First-principles data

Formula & Symmetry & Method & Result \\
\hline
Ti4Cr4C3N & I4mm & r2SCAN+rVV10 & cell volume 254.9 Å³; number of atoms in the cell 24 \\
Co$_4$ZrHf$_3$ & R$\bar{3}$m & r²SCAN & unit-cell volume (hexagonal axes) 385.4 Å³; number of formula units Z 3 \\